DFT results

formula & space group & system & theory & binding energy relative to the valence band maximum [eV] \\
\hline
orthorhombic MgB$_2$C$_2$ & Cmce & B 1s & HSE06 & 186.65 \\